{"compound": "monoclinic MgZn2Al6", "space_group": "C2/m", "method": "DFT (r2SCAN)", "compression modulus [GPa]": 81}
{"compound": "triclinic Pb2B2O5", "space_group": "P1", "method": "r2SCAN+rVV10", "ρ [g/cc]": 7.21, "energy relative to competing phases [meV/atom]": -9, "E_coh per atom [eV per atom]": 5.72}